DFT results

Compound  Symmetry  Theory  E above hull [meV atom⁻¹]  Mass density [g/cm^3]
Ra2NpO2(PO4)2  C2/m  r2SCAN+U  0.0  6.11